formula, space group, system, functional, remark, result
LuFe2B2, I4/mmm, -, r²SCAN, -, bulk modulus K 194 GPa
LiOH, P4/nmm, -1.6% uniaxial strain along [110], PBE+D3(BJ), -, total (electronic + ionic) dielectric constant 7.2
NbCo2Al, P4/mmm, on the lattice of NbRu2Al, PBEsol, -, lowest zone-centre optic mode frequency (negative when imaginary) 138.9 cm-1
GaBAsSb, R3m, +1.6% biaxial strain in the (0001) plane, MACE-MPA-0 (machine-learned potential), without LO-TO splitting, highest phonon wavenumber at q = 0 (without LO–TO splitting) 392 cm-1
CuAl5, P2/m, -, EAM (force field), -, bulk modulus K 93 GPa
NaLaHf2O6, Imm2, -, r2SCAN+rVV10, -, crystallographic density Dx 7.76 g/cm3; E_coh per atom 7.14 eV atom⁻¹
Hf3AlN, Cmcm, -, r2SCAN+rVV10, -, flat-surface solar absorptance 48 %; localised surface plasmon Q factor (−ε1/ε2) for 633 nm light 0.00; R(633 nm) 49 %; luminous transmittance in daylight (10 nm film) 26 %; polarization contrast in reflectance at 633 nm 8 points; median-to-maximum ratio of the plasma frequencies along the three principal axes 0.59
HfCuSiAs, P4/nmm, (102) surface plane, r²SCAN, -, work function 4.23 eV